non-crystalline silicon-nitrogen-hydrogen (30 at.% Si, 38 at.% N and 32 at.% H, ρ = 2.522 g/cm³) was studied in r2SCAN+rVV10 (remark: a learned potential made the glass; this method failed its lab check; its conductivities tend to be low), where its Allen-Feldman thermal conductivity (100 K) equals 0.401 W/(m K), its Allen-Feldman thermal conductivity (150 K) equals 0.618 W/(m K), its Allen-Feldman thermal conductivity (200 K) equals 0.782 W/(m K), its Allen-Feldman thermal conductivity (250 K) equals 0.907 W/(m K), its Allen-Feldman thermal conductivity (400 K) equals 1.14 W/(m K) and its Allen-Feldman thermal conductivity (500 K) equals 1.22 W/(m K).
triclinic KMnHP3O10 in P-1 was studied in r2SCAN+U, where its electron density of states mass equals 5.4 m_e, its effective density of conduction states at 300 K equals 3.1e+20 per cm³, its distance to the next conduction band of its spin equals 0.17 eV, its distance to the conduction bottom of the other spin equals 2.17 eV, its hole mass equals 4.9 m_e and its hole density of states mass equals 5.2 m_e.
In the lab, MnFe2O4 (Fd-3m) shows a bulk modulus of 185 GPa (spinel). spinel MnFe2O4 in Fd-3m was studied in GGA-PBE, where its bulk modulus equals 152 GPa.
Within EAM (force field), Ni5Al in P4/mmm (remark: doubtful: it relaxed to a cell whose proportions differ from the given one's by over 8%) is found to have a volume of 11.9 Å³ per atom.
Within r²SCAN, a dilute Si solute in Cu9In4 in P-43m (remark: it replaces In) is found to have a heat of solution at saturation of 0.17 eV and a change of volume of -7.3 Å³ per solute atom.
rhombohedral Rh8Zn3Si5 in R3 was studied in r²SCAN, where its bulk modulus equals 206 GPa.
tetragonal Ag2CuIn in P4/mmm was studied in r²SCAN, where its formation energy equals 0.03 eV per atom.
Within r²SCAN, orthorhombic NaGa(SeO3)2 in Pnma (remark: has imaginary modes; without LO-TO splitting) is found to have a highest zone-center phonon frequency of 868 cm⁻¹.
Ti4Ta2Al3C3 in C2/c was studied in r²SCAN, where its bulk modulus equals 163 GPa.
triclinic BaNiP2O7 in P-1 was studied in r2SCAN+U, where its net magnetic moment equals 0.00 μB per atom.
pyrochlore Tm2Sn2O7 was studied in r²SCAN (remark: 4f levels left out), where its energy above hull equals 0.0 meV/atom, its density equals 8.36 g/cm³ and its formation energy with spin-orbit coupling equals -2.867 eV/atom.
triclinic V6O5F19 in P1 was studied in r2SCAN+U+rVV10, where its density equals 3.46 g/cm³.